Computed values

Q: What does r²SCAN give for the Mn-Pt-Au compound Mn$_{3}$Pt$_{12}$Au (space group P4/mmm)?
A: The DOS(E$_{F}$) is 0.77 per eV per atom.

Task: estimate the r²SCAN result for the Hf-W-Al compound Hf$_{3}$WAl$_{8}$ (space group R3m).
Answer: DOS(E$_{F}$) 0.38 per eV per atom

Task: estimate the r²SCAN result for Y5Ag4Ga (space group P4/mmm).
Answer: DOS(E$_{F}$) 0.58 per eV per atom

Q: What does r²SCAN give for the Sc-V-Zn compound ScVZn$_{4}$ (space group F$\bar{4}$3m)?
A: The DOS(E$_{F}$) is 0.32 per eV per atom.

Q: What does r2SCAN+rVV10 give for iridium indium fluoride (IrIn$_{3}$F) (space group Cmmm)?
A: The DOS(E$_{F}$) is 0.29 per eV per atom.

Task: estimate the r²SCAN result for the Ti-Rh-Pd-Al compound TiRhPdAl (space group I$\bar{4}$m2).
Answer: DOS(E$_{F}$) 0.30 per eV per atom

Task: estimate the r²SCAN result for the Mo-Ir-Pt compound Mo$_{2}$IrPt (space group Pmmm).
Answer: DOS(E$_{F}$) 0.67 per eV per atom

Task: estimate the r²SCAN result for the La-Mg-Au-Ga compound La$_{2}$MgAu$_{3}$Ga$_{4}$ (space group P$\bar{4}$m2).
Answer: DOS(E$_{F}$) 0.43 per eV per atom

Task: estimate the r2SCAN+rVV10 result for Sn3Te (space group P4/mmm).
Answer: DOS(E$_{F}$) 0.37 per eV per atom

Q: What does r²SCAN give for strontium nickel iridium arsenide (Sr$_{3}$Ni$_{4}$Ir$_{2}$As$_{6}$) (space group Immm)?
A: The DOS(E$_{F}$) is 0.50 per eV per atom.

Q: What does r2SCAN+rVV10 give for La6 N1 S2 Se3 (space group C2/m)?
A: The DOS(E$_{F}$) is 0.41 per eV per atom.

Task: estimate the r²SCAN result for barium platinum germanide (BaPt$_{2}$Ge$_{2}$) (space group C2/c).
Answer: DOS(E$_{F}$) 0.33 per eV per atom

Task: estimate the r²SCAN result for the Y-Sc-Ga compound Y$_{2}$ScGa$_{6}$ (space group P6/mmm).
Answer: DOS(E$_{F}$) 0.38 per eV per atom

Task: estimate the r²SCAN result for silver gold oxide (AgAuO$_{2}$) (space group I4$_{1}$22).
Answer: DOS(E$_{F}$) 0.14 per eV per atom

Task: estimate the r2SCAN+rVV10 result for CaCuBi (space group P63/mmc).
Answer: DOS(E$_{F}$) 0.031 per eV per atom

Task: estimate the r²SCAN result for holmium boride (HoB$_{6}$) (space group Pm$\bar{3}$m).
Answer: DOS(E$_{F}$) 0.11 per eV per atom

Task: estimate the r²SCAN result for Mg2Ir2AgZn5 (space group P4/mbm).
Answer: DOS(E$_{F}$) 0.22 per eV per atom

Task: estimate the r²SCAN result for nickel zinc phosphide (Ni$_{6}$ZnP$_{3}$) (space group Cmc2$_{1}$).
Answer: DOS(E$_{F}$) 0.36 per eV per atom

Task: estimate the r²SCAN result for the Ta-Ru-Ga compound TaRu$_{4}$Ga$_{3}$ (space group I4/mmm).
Answer: DOS(E$_{F}$) 0.46 per eV per atom

Task: estimate the r²SCAN result for the Ti-Al compound Ti$_{3}$Al$_{5}$ (space group I4/mmm).
Answer: DOS(E$_{F}$) 0.53 per eV per atom

Task: estimate the r²SCAN result for zirconium titanium carbide (ZrTiC) (space group C2/m).
Answer: DOS(E$_{F}$) 0.64 per eV per atom

Q: What does r²SCAN give for the Sc-Hf-Rh compound Sc$_{2}$HfRh$_{3}$ (space group P4/mmm)?
A: The DOS(E$_{F}$) is 0.66 per eV per atom.

Task: estimate the r²SCAN result for the Y-Cu-Zn compound YCuZn (space group Pnma).
Answer: DOS(E$_{F}$) 0.63 per eV per atom

Task: estimate the r²SCAN result for the V-W compound V$_{3}$W (space group P4/mmm).
Answer: DOS(E$_{F}$) 1.21 per eV per atom